Computed values

Experiment gives AlAsO4 (trigonal, P3121) a refractive index of 1.596 (at 589.6 nm). With GGA-PBEsol, we obtain for AlAsO4 (aluminium arsenate) (Fd-3m, #227) a mean clamped-ion dielectric constant of 3.492, a mean long-wavelength refractive index of 1.869 and an optical anisotropy Δn (n_e − n_o) of 0.000.
With HSE, we obtain for a pair made of a gallium-on-hafnium substitution and an yttrium-on-hafnium substitution in HfZrO4 (HZO) (Pc, #7) (compositionally ordered alloy) (remark: the host may rearrange around Ga_Hf–Y_Hf(+1)) a defect magnetic moment μ in the q = +1 state of 1 μ_B.
With r²SCAN, we obtain for NaNdS2O8 (P-1, #2) a centre of the most intense infrared absorption band of 1095 cm⁻¹, an intensity of the strongest IR band of 1869 km/mol, a summed IR intensity ΣI_IR of 7514 km/mol and a largest ω_LO among the polar modes of 1248 cm⁻¹.
Calculations on AuCuBa (P-6m2, #187) with r²SCAN yield a shear modulus of 20.8 GPa, a modulus of elasticity of 54.9 GPa, a Poisson's ratio of 0.32, a calculated density of 8.32 g/cm³, a bulk modulus of 48.7 GPa and a universal anisotropy index A^U of 0.17.
With r²SCAN, we obtain for Cu5La4BaO12 (P4/m, #83) a distance to the convex hull of 6 meV per atom, a cohesive energy of the solid of 5.55 eV/atom and a calculated density of 6.92 g/cm³.
Calculations on the (102) surface of Nb5Si3 (pentaniobium trisilicide) (I4/mcm, #140) with r²SCAN yield a workfunction of 4.1 eV.
With r²SCAN and HSE06, we obtain for MnGa2TeS3 (P1) (remark: signs depend on the cell's orientation) an e21 of -0.02 C m⁻², an e22 of -0.06 C m⁻², an e23 of -0.01 C m⁻², an e24 of 0.00 C m⁻², an e25 of 0.04 C m⁻² and an e26 of -0.04 C m⁻².
Calculations on a fluorine-on-tellurium substitution in Mg4Te3S (Pmn21, #31) (Wyckoff position 2a (0, 0.16, 0.61)) with r²SCAN+rVV10 with HSE06 band edges yield a zero-phonon line for hole capture in charge state 0 of 2.41 eV, a Franck–Condon shift for hole capture at charge 0 of 1.00 eV, a PL peak position for radiative hole capture by the 0 charge state of 1.41 eV and an emission FWHM at 300 K for hole capture in charge state 0 of 0.55 eV.
With MACE-MPA-0 (machine-learned potential), we obtain for NiInGaTe4 (I-4) a bulk modulus of 30 GPa.
With r²SCAN with hybrid band edges, we obtain for amorphous Hf0.7Ta0.3O2.15 on GaN (remark: a learned potential made the glass) a valence band offset (VBO, barrier for holes from GaN into Hf0.7Ta0.3O2.15) of 1.136 eV.
Calculations on NbTiSe4 (C2/m, #12) with r²SCAN+rVV10 yield an average QTAIM atomic volume of Ti of 9.6 Å³, an average QTAIM atomic volume of Nb of 13.3 Å³ and an average QTAIM atomic volume of Se of 27.3 Å³.
With r²SCAN, we obtain for Co4Hf4Si7 (I4/mmm, #139) an orbital-resolved DOS at E_F for Hf 5d (eV⁻¹ per Hf atom) of 0.46, an orbital-resolved DOS at E_F for Co 3d (eV⁻¹ per Co atom) of 0.53 and an orbital-resolved DOS at E_F for Si 3p (eV⁻¹ per Si atom) of 0.12.
With r²SCAN, we obtain for the (10-1) surface of Ga27As26N (P1, #1) (outermost layer Ga, subsurface Ga8As9, from the bulk band edges) a surface EA of 4.4 eV.
With r²SCAN, we obtain for Sr7ZrB6O18 (R-3, #148) (300 K) a phonon frequency below which 50% of the heat is carried of 37 cm⁻¹ and a phonon frequency below which 90% of the heat is carried of 175 cm⁻¹.
Calculations on MoWSe2S2 (P-3m1, #164) with r²SCAN+rVV10 shifted to the HSE06 gap yield a long-wavelength refractive index of 3.48, an electronic part of the relative permittivity (ε_el) of 12.1, a 589 nm refractive index of 4.48, a static electronic birefringence of 0.739, an optical anisotropy Δn (589 nm) of 1.755 and a photon energy at which the direct absorption coefficient reaches 1 μm⁻¹ of 1.97 eV.
With r²SCAN, we obtain for Y2GeO5 (yttrium oxyorthogermanate) (Pnma, #62) (600 K) a phononic part of the thermal conductivity of 4.5 W m⁻¹ K⁻¹, a lattice thermal conductivity κ_pure of isotopically pure material of 4.5 W m⁻¹ K⁻¹, a lattice thermal conductivity including grain-boundary scattering (100 nm grains) of 3.2 W m⁻¹ K⁻¹, a lattice contribution to the thermal diffusivity of 1.5 mm²/s, an isochoric heat capacity per unit volume of 2.94 MJ/(m³ K) and a heat-capacity-weighted anharmonic phonon linewidth as a percentage of frequency of 4.6.
With r²SCAN, we obtain for Mo5Ti (Cmmm, #65) an ω_p of 6.95 eV, a root-mean-square Fermi velocity of 7.20 ×10⁵ m/s, an interconnect figure of merit ρλ of 7.81 ×10⁻¹⁶ Ω m², a ħω_p,min of 6.78 eV, a largest principal plasma frequency of 7.14 eV and a ρ_0λ along the best axis of 7.69 ×10⁻¹⁶ Ω m².
Calculations on Os4BaSb12 (Im-3, #204) with r²SCAN yield a spectral reflectance R(λ) at 450 nm of 50 %, a spectral reflectance R(λ) at 550 nm of 50 %, a spectral reflectance R(λ) at 633 nm of 47 % and a spectral reflectance R(λ) at 650 nm of 46 %.
With r²SCAN, we obtain for Mo4WNb3 (P4/mmm, #123) a shear modulus of 95.0 GPa, a modulus of elasticity of 252 GPa, a Poisson's ratio of 0.33, a calculated density of 10.7 g/cm³, a bulk modulus of 242 GPa and a universal anisotropy index A^U of 0.56.
Calculations on cubic Ge(110) with a tetragonal AlInAs2(100) [zincblende (110)] overlayer with r²SCAN+rVV10 with HSE06 band edges yield an E_v(AlInAs2) - E_v(Ge) of -0.818 eV and an E_c(AlInAs2) - E_c(Ge) of -0.0913 eV.
With r²SCAN and r²SCAN+rVV10, we obtain for Mo2SeS3 (P-6m2, #187) (remark: signs depend on the cell's orientation) an ionic contribution to the clamped EO tensor element r22 of 0.00 pm/V.
Calculations on CrB-type YbSi with r²SCAN yield a d_NN(Si–Si) of 2.44 Å and a minimum ytterbium–silicon bond distance d_min of 2.98 Å.
With r²SCAN+rVV10, we obtain for Nb3FeSe10 (Pm, #6) an orbital-resolved DOS at E_F for Fe 3d (eV⁻¹ per Fe atom) of 0.56, an orbital-resolved DOS at E_F for Nb 4d (eV⁻¹ per Nb atom) of 0.47 and an orbital-resolved DOS at E_F for Se 4p (eV⁻¹ per Se atom) of 0.19.
With r²SCAN, we obtain for Rh2TiY2 (C2/c, #15) a mean Bader charge on yttrium atoms of 1.56 e, a mean Bader charge on titanium atoms of 0.84 e and a mean Bader charge on rhodium atoms of -1.98 e.